We ran r2SCAN + spin-orbit coupling on Ag2 Cr1 F8 Ga1 (Cmmm, orthorhombic) and found that its orbital moments (spins along b, Cr) is -0.029 μB and its orbital moments (spins along a, Cr) is -0.029 μB. When HfNBr on MoTe2 is calculated with r2SCAN+rVV10 with HSE06 band edges (remark: this method failed a lab check: barrier for holes), the hole barrier from the lower sheet into the upper is 1.968 eV. We ran r2SCAN on Ag1 F4 Sb1 (P4/mmm, tetragonal) and found that its hole mass (harmonic mean over directions) is 1.634 m_e and its median energy of the optical transitions is 7.667 eV. We ran r2SCAN+U on KCr(C2O4)2·2H2O (C2/m, monoclinic) and found that its mean on site force constant (K) is 25 N/m, its mean on site force constant (Cr) is 447 N/m, its mean on site force constant (H) is 235 N/m, its mean on site force constant (C) is 862 N/m and its mean on site force constant (O) is 461 N/m. When Ba2 Ge1 N1 (Pnma, orthorhombic) is calculated with r2SCAN+rVV10, the field gradient Vzz (Ge) is -5.75 ×10²¹ V/m², the field gradient's asymmetry (Ge) is 0.88, the quadrupole coupling size (Ge) is 27.2 MHz, the highest NQR line (Ge) is 4.24 MHz, the field gradient Vzz (N) is 2.59 ×10²¹ V/m² and the field gradient's asymmetry (N) is 0.49. We ran r2SCAN+rVV10 on Ca1 Cl6 In1 Y1 (P-31c, trigonal) and found that its energy above hull is 33 meV/atom, its cohesive energy is 4.24 eV/atom and its density is 2.73 g/cm³. When Ca2 N1 Na5 (R-3m, rhombohedral) is calculated with r2SCAN, the magnetic moment is 0.00 μB/atom. When half-Heusler NbRuSb (F-43m) is calculated with HSE06 + spin-orbit coupling, the undoped conductivity over relaxation time (600 K) is 0.00075 ×10¹⁸ per Ω m s and the undoped conductivity over relaxation time (900 K) is 0.036 ×10¹⁸ per Ω m s. When Al1 Ga4 Ir5 (P4/mmm, tetragonal) is calculated with r2SCAN, the volume is 13.8 Å³/atom. We ran bond-order (force field) on Cd5 Se3 Te2 (Imm2, orthorhombic) (+1.6% equibiaxial strain in (010), other strain components zero) (remark: without LO-TO splitting) and found that its highest zone-center phonon is 212 cm-1. We ran B3PW91 on Si7 Sn1 (Amm2, orthorhombic) and found that its calculated band gap is 1.29 eV. When F6 Sn1 Tc1 (R-3, rhombohedral) is calculated with r2SCAN, the mean Bader charge (Sn) is 1.76 e, the mean Bader charge (Tc) is 2.42 e and the mean Bader charge (F) is -0.70 e. We ran rev-vdW-DF2 on K3GdF6 (P21/c) and found that its volume is 19.0 Å³/atom. When As2 Ni4 Tm1 (P42/mnm, tetragonal) is calculated with r2SCAN, the plasma frequency is 2.86 eV, the rms Fermi velocity is 2.63 ×10⁵ m/s, the resistivity times mean free path is 17.8 ×10⁻¹⁶ Ω m², the lowest plasma frequency is 2.39 eV, the highest plasma frequency is 3.62 eV and the resistivity times mean free path along best axis is 11.6 ×10⁻¹⁶ Ω m². When Ag1 Ni1 Pd6 (P4/mmm, tetragonal) (+1% axial strain in the [001] direction) is calculated with PBEsol+DMFT, the largest lasting moment of a d shell in the paramagnet is 0.863 μB and the largest instantaneous moment of a d shell is 1.049 μB. When a praseodymium atom occupying a cadmium lattice site (PrCd) in Be1 Cd3 Te4 (P-43m, cubic) is calculated with r2SCAN+rVV10 with HSE06 band edges (remark: 4f levels left out), the transition level above valence band (+1/-1) is 1.84 eV and the transition level below conduction band (+1/-1) is 0.26 eV. When Co6 Ge6 Tm1 (P6/mmm, hexagonal) is calculated with r2SCAN, the absorption of a small sphere in water (400 to 700 nm) is 12 μm²/μm³ and the absorption of a small sphere in water (700 to 1350 nm) is 4.8 μm²/μm³. When Ge1 Li1 Sb1 Te3 (P3m1, trigonal) is calculated with r2SCAN+rVV10, the field gradient's asymmetry (Sb) is 0.00, the quadrupole coupling size (Sb) is 36.5 MHz and the highest NQR line (Sb) is 10.9 MHz. When Ga1 Rh4 Si3 (R3, rhombohedral) is calculated with r2SCAN, the formation energy is -0.77 eV/atom. When C15H12N2OS (P-1, triclinic) is calculated with r2SCAN+rVV10 shifted to the HSE06 gap, the refractive index at 589 nm (at 30° from a) is 1.60, the refractive index at 589 nm (at 38° from c) is 2.20 and the refractive index at 589 nm (at 33° from b) is 2.88. When Mg2 Na1 Pb2 Rb3 (Pm, monoclinic) is calculated with r2SCAN, the states at Fermi level with spin-orbit coupling is 0.016 per eV per atom. When LiCa3OsO6 (R-3c) is calculated with r2SCAN, the electron density of states mass is 5.6 m_e, the effective density of conduction states at 300 K is 3.4e+20 per cm³, the distance to the next conduction band of its spin is 0.01 eV, the hole mass is 7.4 m_e, the hole density of states mass is 16 m_e and the effective density of valence states at 300 K is 1.6e+21 per cm³. When MoCrB (Pnma) is calculated with r2SCAN, the elastic constant (C11) is 536 GPa, the elastic constant (C12) is 238 GPa, the elastic constant (C13) is 190 GPa, the elastic constant (C22) is 511 GPa, the elastic constant (C23) is 183 GPa and the elastic constant (C33) is 539 GPa. When Fm-3m CdF2(110) on F-43m AlP(110) is calculated with r2SCAN+rVV10 with HSE06 band edges, the valence offset (film less substrate) is -3.61 eV and the conduction offset (film less substrate) is -0.647 eV. When Ga1 In8 Pt3 (Pm-3m, cubic) is calculated with MS-PBEl, the density of states within about 0.4 eV of the Fermi level is 0.331 states/eV per atom. We ran r2SCAN + spin-orbit coupling on Au1 Cu2 S4 Sb1 (I-42m, tetragonal) (remark: The undoped crystal's own electrons and holes change the coefficient by 10 μV/K or more up to 10²⁰ per cm³ at 300 K, up to 10²⁰ at 600 K and up to 10²¹ at 900 K, and the second set's often at heavier doping and lower temperature too. Those values hang on the overlap, and on giving electrons and holes the same relaxation time. r2SCAN can close a real gap. HSE06 gives these bands a gap of 0.34 eV) and found that its undoped Seebeck coefficient (300 K) is 1 μV/K, its undoped Seebeck coefficient (600 K) is 7 μV/K and its undoped Seebeck coefficient (900 K) is 24 μV/K. When a ZrSi(010) [Cmcm]/BaB2Se6(001) [Cmce] junction is calculated with r2SCAN+rVV10, the shortest distance across is 2.29 Å and the interface dipole is 0.26 eV. We ran r2SCAN on Ca5LaS6 (C2/m) and found that its mean Bader charge (Ca) is 1.49 e, its mean Bader charge (La) is 1.78 e and its mean Bader charge (S) is -1.54 e. We ran evGW0 on Ga2AlTe3 (C2/m) and found that its calculated band gap is 2.50 eV. We ran r2SCAN+rVV10 on RbTlCu2Cl4 (I222) and found that its field gradient Vzz (Cu) is -8.09 ×10²¹ V/m², its field gradient's asymmetry (Cu) is 0.13, its quadrupole coupling size (Cu) is 43.0 MHz, its highest NQR line (Cu) is 21.6 MHz, its field gradient Vzz (Cl) is 9.46 ×10²¹ V/m² and its field gradient's asymmetry (Cl) is 0.34. When Cs2 S3 Si1 (C2/m, monoclinic) is calculated with r2SCAN+rVV10, the bulk over shear modulus is 2.34, the longitudinal sound speed is 3.03 km/s, the transverse sound speed is 1.58 km/s, the mean sound speed is 1.77 km/s, the Debye temperature is 165 K and the minimum lattice thermal conductivity is 0.34 W/(m K). We ran r2SCAN+rVV10 shifted to the HSE06 gap on C3H5N4NaO6 (P21/c) and found that its refractive index at long wavelengths is 1.66, its electronic permittivity is 2.75, its refractive index at 589 nm is 1.69, its birefringence at long wavelengths is 0.324, its birefringence at 589 nm is 0.348 and its Abbe number is 35.